First-principles data

Substitutional nitrogen on the oxygen site in ZnSb2O4 (#135) (8g site at (0.18, 0.68, 0.25)) was studied in r²SCAN with HSE06 band edges, where its unpaired electrons (charge +3) equals 2, its unpaired electrons (charge +2) equals 1, its unpaired electrons (charge +1) equals 0.00, its unpaired electrons (charge 0) equals 1 and its unpaired electrons (charge -1) equals 0.00. Mg on Ag's site in AgMgVO4 (Pnma) was studied in r²SCAN with HSE06 band edges (remark: further charges may be stable), where its unpaired electrons (charge +1) equals 0.00 and its unpaired electrons (charge 0) equals 1. Se on Al's site in chalcopyrite AgAlSe2 (I-42d) was studied in r²SCAN with HSE06 band edges, where its unpaired electrons (charge +1) equals 0.00, its unpaired electrons (charge 0) equals 1, its unpaired electrons (charge -1) equals 0.00, its unpaired electrons (charge -2) equals 1 and its unpaired electrons (charge -3) equals 0.00. Within r²SCAN with HSE06 band edges, substitutional oxygen on the phosphorus site in CuCaP (#194) is found to have a unpaired electrons (charge 0) of 1 and a unpaired electrons (charge -1) of 0.00. Within r²SCAN with HSE06 band edges, substitutional arsenic on the selenium site in Be2TeSe (#122) is found to have a unpaired electrons (charge 0) of 1 and a unpaired electrons (charge -1) of 0.00. Within r²SCAN with HSE06 band edges, Al vacancy in ZnGaAlO4 (Imma) is found to have a unpaired electrons (charge -2) of 1 and a unpaired electrons (charge -3) of 0.00. A native indium interstitial in In2CaO4 (#227) was studied in r²SCAN with HSE06 band edges, where its unpaired electrons (charge +3) equals 0.00, its unpaired electrons (charge +2) equals 1 and its unpaired electrons (charge +1) equals 0.00. Within r²SCAN with HSE06 band edges, a vacant fluorine site in Al2GeO4F2 (#62) (remark: further charges may be stable) is found to have a unpaired electrons (charge +1) of 0.00, a unpaired electrons (charge 0) of 1 and a unpaired electrons (charge -1) of 0.00. Within r²SCAN with HSE06 band edges, substitutional antimony on the tellurium site in B3 BeTe (remark: further charges may be stable) is found to have a unpaired electrons (charge 0) of 1 and a unpaired electrons (charge -1) of 0.00. Within r²SCAN+rVV10 with HSE06 band edges, a silver-on-zinc antisite in AlZn2AgTe4 (#121) is found to have a unpaired electrons (charge 0) of 1 and a unpaired electrons (charge -1) of 0.00. A vacant cesium site in Cs3YP2O8 (#4) (Wyckoff position 2a (0.01, 0, 0.3)) was studied in r²SCAN with HSE06 band edges (remark: further charges may be stable), where its unpaired electrons (charge 0) equals 1 and its unpaired electrons (charge -1) equals 0.00. Within r²SCAN+rVV10 with HSE06 band edges, substitutional oxygen on the fluorine site in RhSF (#156) is found to have a unpaired electrons (charge 0) of 1 and a unpaired electrons (charge -1) of 0.00.